Calculated properties

Compound	Symmetry	System	Functional	Remark	Result
MnFe3(110)	P4/mmm	t_film = 5.9 Å	PBEsol	doubtful	electronic DOS in a window of about ±0.2 eV centered on the Fermi energy 0.952 states/eV per atom; near-E_F spin polarization -23.88 %; largest local magnetic moment (spin contribution) 2.477 μ_B
MgSeO4	Cmcm	Cu on Mg's site, in equilibrium with the phases into which the crystal would decompose	r2SCAN with HSE06 band edges	-	formation energy at the VBM for charge state -1 4.30 eV
Sr2ZrIrO6	I4/m	-	r2SCAN	-	total magnetic moment per atom 0.1 μB per atom
La2RuFeSi4	Amm2	neutral Ru vacancy (V_Ru), 32-atom cell, chemical potentials of the pure elements	OFR2	doubtful: it includes the strain energy of another functional's geometry	ΔE_f 2.0 eV
amorphous Al0.65B0.24Ge0.11O1.555	-	-	r2SCAN+rVV10	a learned potential made the glass	mass density (ρ) 3.110 g/cm^3; Young's modulus 121.958 GPa; mean cation coordination number 4.261; mean bond length 1.736 Å; formation energy E_f -2.857 eV per atom
half-Heusler TiPtGe	F-43m	C-for-Ge substitution (C_Ge)	r2SCAN with HSE06 band edges	further charges may be stable	charge-state transition level (0/4-) referenced to the VBM 1.23 eV; charge-state transition level (0/4-) under the CBM 0.40 eV
SrCaPI	R3m	-	r2SCAN+rVV10	-	minimum calcium–phosphorus bond distance d_min 2.87 Å; minimum strontium–phosphorus bond distance d_min 2.99 Å; minimum calcium–iodine bond distance d_min 3.40 Å
P21/c PrCuS2(001) on I-42d CuInS2(101)	-	-	r2SCAN+rVV10	-	interfacial work of separation 0.890 J/m²; smallest cross-interface atomic separation 2.22 Å; dipole-induced potential shift at the interface -0.207 eV
WMoO6	P-1	-	r2SCAN+U	-	modulus of rigidity (G) 41 GPa; Young's modulus 92 GPa
BaSrTeSe(10-14)	R3m	BaSe termination above SrTe, from the bulk band edges	HSE06	-	surface EA 2.3 eV
Te2SO7(010) on top of CdZnTe2(001) [zincblende (100)]	-	-	r2SCAN+rVV10	-	interfacial work of separation 0.18 J/m²; smallest cross-interface atomic separation 2.68 Å; dipole-induced potential shift at the interface -0.38 eV
Tl4TiO4(111)	P42/n	-	r2SCAN+rVV10	-	γ_surf 0.4 J/m²
EuYSi4N7(10-13)	P63mc	-	r2SCAN	may be polar	γ_surf 2.0 J/m²
HfPdGe	P-62m	-	HSE06	-	theoretical E_gap 0.0 eV
Ra3HgTa2O9	P-3m1	-	r2SCAN	-	valence-band separation E_v1 − E_v2 0.00 eV
ReSnTeS2Se	Cm	under biaxial strain of -1.5% in the (010) plane	HISS	-	theoretical E_gap 0.0 eV
SrCuSeF	P4/nmm	H interstitial (H_i)	r2SCAN with HSE06 band edges	-	charge-state transition level (+/0) referenced to the VBM 0.84 eV; charge-state transition level (+/0) under the CBM 1.65 eV; charge-state transition level (0/-) referenced to the VBM 1.47 eV; charge-state transition level (0/-) under the CBM 1.02 eV
ReCu4In	F-43m	on the lattice of MnCu4In	PBEsol	without LO-TO splitting	highest Γ-point phonon frequency 348 cm⁻¹
Mo7Cu	I4/mmm	-	PBEsol	-	electronic DOS in a window of about ±0.2 eV centered on the Fermi energy 0.897 states/eV per atom
tungsten disulfide	R3m	-	r2SCAN+rVV10	-	monolayer thickness t (top to bottom atomic plane) 3.12 Å; layer strain upon isolation from the bulk 0.0 %; layer-to-layer distance in the crystal 6.24 Å; d_min (interlayer, atom to atom) 3.61 Å
Ca(SH)2	P-3m1	-	diffusion Monte Carlo on cohesion (with LDA's fixed nodes, against r2SCAN)	-	DMC correction to the cohesive energy -0.03 eV per atom
LaPt2/AlGaN2(0001)	-	-	r2SCAN with HSE06 band edges	this method failed its lab check	electron injection barrier 1.96 eV; hole injection barrier 2.23 eV
C10H4AgN2S8	Pnnm	-	r2SCAN+rVV10	-	unscreened free-carrier plasma energy ħω_p 0.81 eV; minimum Drude plasma frequency over polarization directions 0.11 eV; energy of the lowest plasmon mode 0.65 eV; interband absorption onset energy 1.04 eV; width Δ(ħω) of the transparency band above the plasmon 0.39 eV; solar-weighted absorptance of an optically thick sample 82 %
Ba3Si2As4	C2/c	N-for-As substitution (N_As), crystallographic site 8f, atomic coordinates (0.25, 0.2, 0.29)	r2SCAN+rVV10 with HSE06 band edges	-	charge-state transition level (+/0) referenced to the VBM 0.13 eV; charge-state transition level (+/0) under the CBM 1.19 eV